r²SCAN gives Na3BaTa4O12 (space group Im-3) a logarithmic mean energy of the phonons that couple in r2SCAN of 33.9 meV and a product of λ and the phonons' mean square energy in r2SCAN of 458 meV².
r²SCAN gives Nb2SiC (space group P63/mmc) a logarithmic mean energy of the phonons that couple in r2SCAN of 30.1 meV, a London penetration depth without defects in r2SCAN of 53 nm, a coherence length without defects in r2SCAN of 2099 nm, a product of λ and the phonons' mean square energy in r2SCAN of 624 meV² and a depairing current density without defects of 1.71 MA/cm².